Calculated properties

According to r²SCAN+rVV10, a cubic LaPt2(111)/trigonal Ta2C(0001) junction has a work of separation of 3.73 J/m², a shortest interfacial contact distance of 2.76 angstrom and a work function difference (film minus the substrate) of -1.07 eV.
At the DFT (r2SCAN) level, In3AgTi4 (space group #139) shows a density of states at the Fermi level of 0.35 per eV per atom.
According to hybrid DFT (HSE06), LiFeInF6 (space group P42nm) has a largest sphere-integrated Fe moment magnitude of 3.48 μB.
According to DFT (r2SCAN), the 2p core orbital of silicon in MnP-type platinum silicide (reference: silicon, in space group 227) has a binding energy below the Fermi energy of 100.26 eV, a binding energy shift ΔEB of 1.47 eV, an initial-state term of the binding energy shift ΔEB of 1.88 eV and a final-state relaxation component of ΔBE of -0.41 eV.
According to DFT (r2SCAN), PbSnPd5 (space group #123) (-0.5% uniaxial deformation along [001]) has an a-axis length of 4.059 angstrom, a c-axis length of 7.613 angstrom, a ρ of 11.36 g/cm3, a mean distance to the closest neighbouring atom of 2.776 angstrom, a shortest Pb–X distance (X in the first shell) of 2.767 angstrom and a maximum first-shell bond length around lead of 2.767 angstrom.
According to r²SCAN+rVV10 with HSE06 band edges, a tetragonal CaMoO4(001)/rhombohedral Bi2GeTe4(0001) heterostructure has a valence band discontinuity ΔEv (positive if higher in the film) of -3.07 eV.
According to DFT (r2SCAN), Ca2Zn7F18 (space group P-1) has an elastic modulus c44 of 28.6 GPa, an elastic modulus c55 of 21.4 GPa, an elastic modulus c66 of 32.4 GPa, an elastic modulus c14 of -4.4 GPa, an elastic modulus c15 of 0.3 GPa and an elastic modulus c16 of -5.6 GPa.
According to r²SCAN+U+rVV10, Mn7CdBa16I48 (space group #2) has a ΔHf of -1.67 eV/atom.
According to DFT (r2SCAN), the (010) surface of Ti3SiO (space group Cmcm) (ending in half a plane of O over Ti) has a specific surface energy of 2.03 J/m².
At the r²SCAN+rVV10 level, P2S7 (space group P21/c) shows an energy above the convex hull of 0.0 meV/atom, an E_coh of 3.35 eV/atom and a ρ of 2.16 g/cm3.
According to LDA (VWN), AlSc2YN4 (space group #65) ((010) in-plane biaxial strain of +1.2%) has a calculated energy gap of 0.15 eV.
According to hybrid DFT (HSE06), the point defect Co_Cu in chalcopyrite copper gallium sulfide (space group #122) has a transition level ε(1+/0) measured from the VBM of 1.12 eV and a transition level ε(1+/0) measured down from the CBM of 1.02 eV.